Simulation summary

compound; method; remark; p-type SBH [eV]
crystalline MoWC2/ZrO2 interface, with 7 interfacial O atoms per nm²; r2SCAN with HSE06 band edges; "a learned potential made the glass; doubtful"; 3.697
crystalline Nb3HfN4/ZrO2 interface; r2SCAN with HSE06 band edges; "a learned potential made the glass; doubtful"; 4.306
crystalline NbPt/Al2O3 interface; r2SCAN with HSE06 band edges; "a learned potential made the glass; doubtful"; 4.085
crystalline MoW/Al2O3 interface; r2SCAN with HSE06 band edges; "a learned potential made the glass; doubtful"; 4.10
IrPb/ZrO2 interface; r2SCAN with HSE06 band edges; "a learned potential made the glass; doubtful"; 3.798
largely disordered ScTc on amorphous ZrO2 with 7 O/nm² between them; r2SCAN with HSE06 band edges; "a learned potential made the glass; doubtful"; 4.308
largely disordered LuTi/Al2O3 interface, with 2 interfacial O atoms per nm²; r2SCAN with HSE06 band edges; "a learned potential made the glass; doubtful"; 5.001
crystalline Ta3NbN4/HfO2 interface; r2SCAN with HSE06 band edges; "a learned potential made the glass; doubtful"; 3.074